## rhombohedral ScAs3S6 [R3, No. 146]
r2SCAN+rVV10 results
unit cell volume (hexagonal axes): 787.5 Å³
number of formula units Z: 3

## orthorhombic La2In3AgS8 [Imm2, No. 44]
r²SCAN results
unit cell volume: 725.1 Å³
number of formula units Z: 2
volume per atom: 25.90 Å³

## Al5As4Sb [R3m]
MACE-MPA-0+D3(BJ) (machine-learned potential) results
unit cell volume (hexagonal axes): 712.5 Å³
number of formula units Z: 3
volume per atom: 23.75 Å³

## defect stannite ZnGa2Se4
GGA-PBE results
unit cell volume: 348.3 Å³
number of formula units Z: 2

## CaAg4Sb2 [R-3m]
GGA-PBEsol results
unit cell volume (hexagonal axes): 447.6 Å³
number of atoms in the cell: 21
volume per atom: 21.31 Å³

## cubic Sr3AsBr3 [Pm-3m, No. 221]
LDA results
unit cell volume (Z = 1): 226.7 Å³
volume per atom: 32.38 Å³

## orthorhombic Cu2Ga6AsP3Te4 [Fmm2, No. 42]
PET-MAD-S 1.6+D3(BJ) (machine-learned potential) results
unit cell volume (Z = 4): 1506 Å³

## trigonal CuGaOS [P3m1, No. 156]
MACE-MPA-0 (machine-learned potential) results
unit cell volume: 62.00 Å³
number of formula units Z: 1
volume per atom: 15.50 Å³

## CuCdO2 [C2/m]
r2SCAN+U results
unit cell volume (Z = 2): 95.20 Å³

## Rb2NaMgF6 [Fm-3m]
vdW-DF-cx results
unit cell volume (40 atoms): 633.0 Å³

## tetragonal FeP [I4/mmm, No. 139]
rMS-RPBEl results
unit cell volume: 52.87 Å³
number of atoms in the cell: 4

## hexagonal LaAlBi2 [P6/mmm, No. 191]
r2SCAN+rVV10 results
unit cell volume: 711.1 Å³
number of atoms in the cell: 24

## orthorhombic RbKCoO3 [Ama2, No. 40]
r2SCAN+U results
unit cell volume (24 atoms): 453.8 Å³

## hexagonal YNi2Sn [P63/mmc, No. 194]
r²SCAN results
unit cell volume: 140.8 Å³
number of atoms in the cell: 8
volume per atom: 17.60 Å³

## rhombohedral Zn2HfSnO6 [R3, No. 146]
GGA-PBEsol results
unit cell volume (hexagonal axes, Z = 6): 682.4 Å³

## tetragonal La4AgAl [P4/mmm, No. 123]
r²SCAN results
unit cell volume: 189.1 Å³
number of atoms in the cell: 6

## trigonal Si2CGe [P3m1, No. 156]
GGA-PBEsol results
unit cell volume (Z = 1): 59.89 Å³
volume per atom: 14.97 Å³

## BaMgAu [P-62m]
r²SCAN results
unit cell volume (Z = 3): 265.4 Å³

## tetragonal MoPt3Zn2 [P4/mmm, No. 123]
r²SCAN results
unit cell volume (Z = 1): 87.06 Å³

## Ti6MoAl5 [Cmmm]
r²SCAN results
unit cell volume: 382.5 Å³
number of atoms in the cell: 24

## rhombohedral ZnFe5O8 [R3m, No. 160]
r2SCAN+U results
unit cell volume (hexagonal axes): 451.9 Å³
number of atoms in the cell: 42
volume per atom: 10.76 Å³

## hexagonal TaN [P63/mmc, No. 194]
GGA-PBEsol results
unit cell volume: 42.49 Å³
number of atoms in the cell: 4
volume per atom: 10.62 Å³

## orthorhombic ZnTa2O6 [Pbcn, No. 60]
r²SCAN results
unit cell volume (Z = 4): 409.3 Å³
volume per atom: 11.37 Å³

## orthorhombic Ta [Cccm, No. 66]
GGA-PBEsol results
unit cell volume: 216.8 Å³
number of atoms in the cell: 12